Simulation summary

* Hf2ZrTaCo8 (R3m): r2SCAN+SOC magnetic polarization J (spin only) 0.64 T